r²SCAN+rVV10 predicts that PuSbCl6 (R-3, #148) has a Pu atomic magnetic moment μ(Pu) of 4.71 Bohr magnetons.
DFT (r2SCAN) gives Ag5Cu2F12 (C2/m, #12) a Cu atomic magnetic moment μ(Cu) of 1.01 Bohr magnetons.
DFT (r2SCAN) gives Co5Ni6Rh (Cmmm, #65) a Rh atomic magnetic moment μ(Rh) of 0.86 Bohr magnetons.
r²SCAN+rVV10 gives C12H20CoN10O6 (P-1) a Co atomic magnetic moment μ(Co) of 2.61 Bohr magnetons.
r²SCAN+U+rVV10 gives CsCuMnBr6 (P1, #1) a Cu atomic magnetic moment μ(Cu) of -0.44 Bohr magnetons and a Mn atomic magnetic moment μ(Mn) of 3.96 Bohr magnetons.
DFT (r2SCAN) gives Ni2RhZn (Cmmm, #65) a Ni atomic magnetic moment μ(Ni) of 0.39 Bohr magnetons and a Rh atomic magnetic moment μ(Rh) of 0.27 Bohr magnetons.
r²SCAN+rVV10 predicts that Ca3Pa2PuAs6 (C2/m, #12) has a Pa atomic magnetic moment μ(Pa) of 0.34 Bohr magnetons and a Pu atomic magnetic moment μ(Pu) of 4.83 Bohr magnetons.
DFT (r2SCAN) predicts that Ti2VFe5B2 (P4/mbm) has a Ti atomic magnetic moment μ(Ti) of -0.12 Bohr magnetons and a V atomic magnetic moment μ(V) of -0.22 Bohr magnetons.
DFT (r2SCAN) predicts that La3Ni (P2_1/m, #11) has a Ni atomic magnetic moment μ(Ni) of 0.04 Bohr magnetons.
DFT (r2SCAN) predicts that Ta2FeCo3 (R-3m, #166) has a Ta atomic magnetic moment μ(Ta) of 0.17 Bohr magnetons, a Fe atomic magnetic moment μ(Fe) of 2.59 Bohr magnetons and a Co atomic magnetic moment μ(Co) of 1.58 Bohr magnetons.
DFT (r2SCAN) gives Sc2Zr (Cmcm) a Sc atomic magnetic moment μ(Sc) of 0.06 Bohr magnetons and a Zr atomic magnetic moment μ(Zr) of 0.25 Bohr magnetons.
DFT (r2SCAN) gives Nb2CoPt9 (P4/mmm, #123) a Nb atomic magnetic moment μ(Nb) of 0.03 Bohr magnetons.